tetragonal Cs2Pb(NO3)2Cl2 in I4_1/amd, #141 | r²SCAN | elastic shear modulus 9.8 GPa | E-modulus 25.8 GPa | Poisson's ratio (μ) 0.32 | ρ 4.14 g/cc | K 23.0 GPa | universal anisotropy index (5G_V/GR + KV/KR − 6) 0.97
LiOsPt in P3m1 | r²SCAN | elastic shear modulus 83 GPa | E-modulus 215 GPa
Tl3ZrSb3S8 in R-3m | r2SCAN+rVV10 | elastic shear modulus 26.4 GPa | E-modulus 66.2 GPa | Poisson's ratio (μ) 0.25 | ρ 5.58 g/cc | K 43.6 GPa | universal anisotropy index (5G_V/GR + KV/KR − 6) 0.93
LaMgZnTaO6 in P42/n | r²SCAN | elastic shear modulus 88 GPa | E-modulus 224 GPa
Ca6AgGa in I4/mmm | r²SCAN | elastic shear modulus 15.7 GPa | E-modulus 38.9 GPa | Poisson's ratio (μ) 0.24 | ρ 2.59 g/cc | K 24.9 GPa | universal anisotropy index (5G_V/GR + KV/KR − 6) 0.31
trigonal Sc3Ir2 in P-3m1, #164 | r2SCAN+rVV10 | elastic shear modulus 44 GPa | E-modulus 118 GPa
tetragonal BaAg6Sb2 in P4/mmm, #123 | r²SCAN | elastic shear modulus 16.6 GPa | E-modulus 45.3 GPa | Poisson's ratio (μ) 0.36 | ρ 8.06 g/cc | K 54.6 GPa | universal anisotropy index (5G_V/GR + KV/KR − 6) 2.7
Ni(H2PO4)2·2H2O in P21/c | r2SCAN+U+rVV10 | elastic shear modulus 30.0 GPa | E-modulus 76.4 GPa | Poisson's ratio (μ) 0.27 | ρ 2.65 g/cc | K 51.1 GPa | universal anisotropy index (5G_V/GR + KV/KR − 6) 0.75
Pb2In(PO4)(P2O7) in P21/c | r²SCAN | elastic shear modulus 32.5 GPa | E-modulus 82.2 GPa | Poisson's ratio (μ) 0.26 | ρ 5.71 g/cc | K 54.7 GPa | universal anisotropy index (5G_V/GR + KV/KR − 6) 0.50
orthorhombic BaPtBiSb in Cmcm, #63 | r2SCAN+rVV10 | elastic shear modulus 24.0 GPa | E-modulus 63.9 GPa | Poisson's ratio (μ) 0.33 | ρ 9.45 g/cc | K 62.1 GPa | universal anisotropy index (5G_V/GR + KV/KR − 6) 0.16
orthorhombic Sr2MgPt2 in Immm, #71 | r²SCAN | elastic shear modulus 30.0 GPa | E-modulus 77.7 GPa | Poisson's ratio (μ) 0.30 | ρ 7.94 g/cc | K 63.1 GPa | universal anisotropy index (5G_V/GR + KV/KR − 6) 0.14
hexagonal FeAlB4 in P6/mmm, #191 | r²SCAN | elastic shear modulus 160 GPa | E-modulus 379 GPa
IrSi2 in Fm-3m | r²SCAN | elastic shear modulus 28.4 GPa | E-modulus 81.5 GPa | Poisson's ratio (μ) 0.43 | ρ 9.02 g/cc | K 201 GPa | universal anisotropy index (5G_V/GR + KV/KR − 6) 1.4
rhombohedral LiAsTeO6 in R3, #146 | r²SCAN | elastic shear modulus 133 GPa | E-modulus 309 GPa
orthorhombic Mn5Ru3 in Cmmm, #65 | r²SCAN | elastic shear modulus 88.3 GPa | E-modulus 223 GPa | Poisson's ratio (μ) 0.27 | ρ 8.87 g/cc | K 158 GPa | universal anisotropy index (5G_V/GR + KV/KR − 6) 1.4
La2Mg4CuAu in Amm2 | r²SCAN | elastic shear modulus 26.8 GPa | E-modulus 68.7 GPa | Poisson's ratio (μ) 0.28 | ρ 5.47 g/cc | K 51.9 GPa | universal anisotropy index (5G_V/GR + KV/KR − 6) 0.70
Nd2Co3Al9 in Cmcm | r²SCAN | elastic shear modulus 78 GPa | E-modulus 190 GPa
cubic YZrFe4 in F-43m, #216 | r²SCAN | elastic shear modulus 70 GPa | E-modulus 174 GPa
hexagonal UCoAl in P-62m, #189 | r²SCAN | elastic shear modulus 50 GPa
tetragonal In4AsSe3 in I4/mmm, #139 | r2SCAN+rVV10 | elastic shear modulus 28 GPa | E-modulus 73 GPa
orthorhombic ZrTi2Sn in Cmcm, #63 | r²SCAN | elastic shear modulus 58.1 GPa | E-modulus 149 GPa | Poisson's ratio (μ) 0.28 | ρ 6.31 g/cc | K 114 GPa | universal anisotropy index (5G_V/GR + KV/KR − 6) 1.4
L10 PdAg | r²SCAN | elastic shear modulus 44 GPa | E-modulus 118 GPa
tetragonal La2Mo2O7 in I4_1/a, #88 | r2SCAN+U | elastic shear modulus 80.5 GPa | E-modulus 211 GPa | Poisson's ratio (μ) 0.31 | ρ 6.44 g/cc | K 183 GPa | universal anisotropy index (5G_V/GR + KV/KR − 6) 0.02
Ni5CuSi3 in P63/mcm | r²SCAN | elastic shear modulus 66 GPa | E-modulus 180 GPa